First-principles data

According to rigid-ion Morse (force field), tetragonal SrZrO₃ in I4/mcm, tetragonal has a volume of the unit cell (20 atoms) of 282.4 Å³.